First-principles data

Within PBEsol, PtCuAgZn (P4mm) is found to have a volume per atom of 14.0 Å^3/atom.

Mg12InGa3 (P4/mmm) was studied in r²SCAN, where its volume per atom equals 20.6 Å^3/atom.

Ba4Bi3SbO12 (C2/m) was studied in r²SCAN, where its volume per atom equals 16.1 Å^3/atom.

Within r²SCAN+rVV10, BiAlRuTe5 (Pnma) is found to have a volume per atom of 29.3 Å^3/atom.

Within PET-OMat-S (machine-learned potential), chalcopyrite ZnSiP2 (I-42d) is found to have a volume per atom of 19.3 Å^3/atom.

Ba2Au3 (Cmcm) was studied in r²SCAN, where its volume per atom equals 30.9 Å^3/atom.

Within r²SCAN+rVV10, H3SI (R3m) is found to have a volume per atom of 17.6 Å^3/atom.

Within PBEsol, Li3Cl2At (Imm2) is found to have a volume per atom of 24.3 Å^3/atom.